crystal; space group; functional; remark; me* [m0]
BaCuF₆; P1̄; r2SCAN; -; 6.40
Al₄As₄InN; Imm2; PBEsol; doubtful: the gap is so narrow that the bands may be inverted; 0.08
Ca₅SSeTe₃; Cm; r2SCAN; doubtful; 0.39
F₆RaV; R3̄m; r2SCAN; doubtful; 7.78
HfS₃SeZr; P3m1; r²SCAN+rVV10; -; 0.69
B₂BaGeSe₆; P1; r2SCAN; -; 1.70
Ba4TeSe3; Im-3m; WC; -; 0.29
Cl₄K₃Na; Cmmm; WC; -; 0.44
GeMg₂O₆Zr; R3; PBEsol; -; 1.03
AuCrGeSe₃; Cmcm; r2SCAN; -; 1.70
C11H8AuCl2N; Cc; r²SCAN+rVV10; -; 4.20
BiF₈NaPd₂; I422; r2SCAN; -; 1.60
AgCuHfSe₃; Cmcm; r2SCAN; -; 0.51
CdFO₃Ta; P2₁/m; r2SCAN; -; 0.67
F₄GaIn; C2/m; r2SCAN; -; 0.56
O₈OsS₂Tl; C2/m; r2SCAN; -; 38.00